{"compound": "Ca2NiAl3(10-11) slab", "space_group": "No. 194", "system": "outermost layer a half-occupied layer of Ni, subsurface Al", "method": "r2SCAN", "tensile surface stress averaged over directions [N/m]": 1.2}
{"compound": "Mg2Sn2As3P", "space_group": "C2", "method": "r2SCAN+rVV10", "mean Bader basin volume (Mg) [Å³]": 7.1, "mean Bader basin volume (Sn) [Å³]": 24.2, "mean Bader basin volume (As) [Å³]": 38.2, "mean Bader basin volume (P) [Å³]": 36.2}
{"compound": "SnO2", "space_group": "No. 4", "method": "HSE06", "theoretical smallest direct gap [eV]": 3.690, "measured": "SnO2 (P42/mnm): band gap = 3.5 eV (n-type electrode)"}
{"compound": "chalcopyrite ZnSiN2", "method": "r2SCAN", "electron effective mass [m_e]": 0.35}
{"compound": "PbMnPuO5", "space_group": "C2/c", "method": "r2SCAN+U", "electron effective mass [m_e]": 6.30}
{"compound": "Dy3InC", "space_group": "No. 221", "system": "hole-type charge carriers", "method": "HSE06", "Seebeck coefficient at 900 K (doping 1e+18 per cm³) [μV/K]": -17, "Seebeck coefficient at 900 K (doping 1e+19 per cm³) [μV/K]": -15, "Seebeck coefficient at 900 K (doping 1e+20 per cm³) [μV/K]": 7, "Seebeck coefficient at 900 K (doping 1e+21 per cm³) [μV/K]": 104}
{"compound": "V3Te", "space_group": "No. 223", "method": "r2SCAN+rVV10", "volume [Å³/atom]": 14.4}
{"compound": "Co2AlGa2", "space_group": "No. 164", "method": "PBEsol", "lowest optical phonon at the zone centre (negative if imaginary) [cm⁻¹]": 150.5}
{"compound": "Cu2CdGeTe2Se2", "space_group": "No. 5", "method": "r2SCAN+rVV10 with the gap of HSE06, with independent particles", "film's extinction coefficient k at 365 nm": 1.12, "film's refractive index n at 365 nm": 3.14}
{"compound": "SrZnWO5", "space_group": "C2/c", "method": "HISS", "lowest optical phonon at the zone centre (negative if imaginary) [cm⁻¹]": -155.6}
{"compound": "RbCu2(CN)3·H2O", "space_group": "No. 14", "method": "HSE06", "theoretical least direct gap [eV]": 3.76, "theoretical band gap with spin-orbit coupling [eV]": 3.67}
{"compound": "Ti5AlSn2", "space_group": "No. 140", "method": "r2SCAN", "largest spin moment within a sphere [μB]": 0.59, "best other order less best altermagnet [meV per magnetic atom]": -9.8}
{"compound": "ReIr3", "space_group": "No. 194", "method": "r2SCAN", "field gradient's asymmetry (Re)": 0.00}
{"compound": "Re3HSe4", "space_group": "P-1", "method": "r2SCAN+rVV10", "formation energy [eV/atom]": -0.35}
{"compound": "Ag6CdTe4", "space_group": "No. 121", "method": "r2SCAN+rVV10", "absorption of a small sphere in water (400 to 700 nm) [μm²/μm³]": 7.3, "absorption of a small sphere in water (700 to 1350 nm) [μm²/μm³]": 1.7}
{"compound": "BaMgS2", "space_group": "No. 14", "method": "r2SCAN+rVV10 shifted to the HSE06 gap", "refractive index at 589 nm (at 19° from a)": 2.22, "refractive index at 589 nm (along b)": 2.23, "refractive index at 589 nm (at 33° from c)": 2.24}
{"compound": "ScNbB4", "space_group": "No. 71", "method": "r2SCAN", "superconducting temperature at other mu star (0.10) [K]": 0.00, "superconducting temperature at other mu star (0.16) [K]": 0.00}
{"compound": "Cr3NiP4", "space_group": "No. 8", "method": "r2SCAN", "density of states within about 0.4 eV of the Fermi level [states/eV per atom]": 0.483, "spin polarisation near the Fermi level [%]": -12.99, "largest spin moment on one atom [μB]": 1.862}
{"compound": "CaAg2S2", "space_group": "No. 164", "system": "at 20 GPa", "method": "PBEsol", "hole mass (harmonic mean over directions) [m_e]": 0.390, "median energy of the optical transitions [eV]": 5.146}
{"compound": "Cd6Ag2Ga", "space_group": "P-3m1", "method": "SOGGA", "formation energy [eV/atom]": 0.04}
{"compound": "10H-ZnS", "space_group": "No. 186", "method": "r2SCAN", "gap slope with pressure [meV/GPa]": 58.8, "theoretical gap slope with log volume [eV]": -4.61, "theoretical least direct gap slope with log volume [eV]": -4.61, "hydrostatic bulk modulus [GPa]": 78.5, "measured": "ZnS (phase not stated): pressure slope of the gap = 57 meV/GPa (direct gap); ZnS (sphalerite, F-43m): bulk modulus = 75.2 GPa (adiabatic)"}
{"compound": "PbMgF6", "space_group": "R-3", "system": "at 600 K", "method": "r2SCAN", "lattice thermal conductivity (a) [W/(m K)]": 2.2, "lattice thermal conductivity (b) [W/(m K)]": 2.2, "lattice thermal conductivity (c) [W/(m K)]": 3.0}
{"compound": "CaPt2Ga5", "space_group": "No. 71", "method": "r2SCAN", "elastic constant (C11) [GPa]": 123, "elastic constant (C12) [GPa]": 77.1, "elastic constant (C13) [GPa]": 51.7, "elastic constant (C22) [GPa]": 142, "elastic constant (C23) [GPa]": 78.5, "elastic constant (C33) [GPa]": 168}
{"compound": "TiVMnCo", "space_group": "No. 99", "method": "r2SCAN", "site moments (V) [μB]": 0.42, "site moments (Mn) [μB]": -0.55, "site moments (Co) [μB]": 1.27}
{"compound": "Pnma BaSi2O5(100)/F-43m BP(110) junction", "method": "r2SCAN+rVV10", "work of separation [J/m²]": 0.29, "shortest distance across [Å]": 3.31, "interface dipole [eV]": -0.41}
{"compound": "NaEu(CO3)2", "space_group": "No. 26", "method": "r2SCAN", "volume [Å³/atom]": 11.4}
{"compound": "glassy hafnium aluminum titanium oxide (Hf0.55Al0.31Ti0.14O1.845)", "method": "r2SCAN with HSE06's shift", "remark": "a learned potential made the glass", "theoretical Tauc gap [eV]": 4.22, "refractive index at 633 nm": 2.032}
{"compound": "MgO", "space_group": "Fm-3m", "system": "at 600 K", "method": "r2SCAN", "frequency below which heat is carried (50%) [cm-1]": 232, "frequency below which heat is carried (90%) [cm-1]": 417}
{"compound": "Bi3InTe6", "space_group": "No. 156", "method": "r2SCAN+rVV10", "formation energy [eV/atom]": -0.29}
{"compound": "Ba8RhPd2Pt", "space_group": "Cmmm", "method": "r2SCAN", "electrons per atom (filled shells, Pt 5d)": 9.5, "band centre from the Fermi level (filled shells, Pt 5d) [eV]": -2.79}
{"compound": "Rh5Cu(110) slab", "space_group": "No. 123", "system": "7.6 Å film", "method": "r2SCAN+SOC", "remark": "doubtful: it includes the strain energy of another functional's geometry", "surface energy [J/m2]": 2.54}
{"compound": "C7H2NBr2Cl", "space_group": "No. 11", "method": "r2SCAN+rVV10", "energy above hull [meV/atom]": 309, "cohesive energy [eV/atom]": 5.08, "density [g/cm³]": 2.45}